- Li2CdSn (space group Fm-3m): SevenNet-0 (machine-learned potential) cell volume V 307.0 Å³, number of formula units Z 4
- Ti2ReRu (space group P4/mmm): DFT-r2SCAN cell volume V 58.80 Å³, number of atoms in the cell 4
- Co₂Cu₂LaNi (space group Cccm): DFT-r2SCAN unit cell volume 357.1 Å³, number of formula units Z 4
- Fe₃NiSc₂Si₄ (space group Pma2): DFT-PBE unit cell volume (20 atoms) 263.0 Å³